r²SCAN+rVV10 predicts that NpAg2KBr8 in P-1, No. 2 has a total magnetic moment per formula unit of 0.00 μB.
r²SCAN predicts that K3Li2Be6F17 in R3 has a total magnetic moment per formula unit of 0.00 μB.
r²SCAN gives orthorhombic CrB a total magnetic moment per formula unit of 0.00 μB.
r²SCAN gives Sr2AsCl in Pnma, No. 62 a total magnetic moment per formula unit of 0.00 μB.
PBE+U predicts that Co2Na7O6 in C2/c, No. 15 (remark: in its own antiferromagnetic order) has a total magnetic moment per formula unit of 0.00 μB.
r²SCAN predicts that Li2UO4 in C2/m has a total magnetic moment per formula unit of 0.00 μB.
r²SCAN+rVV10 predicts that 3R-WSe2 in R3m has a total magnetic moment per formula unit of 0.00 μB.
PBE+U gives Cr4CoFe7O16 in P-4m2, No. 115 (remark: another spin order may be lower) a total magnetic moment per formula unit of 17.00 μB.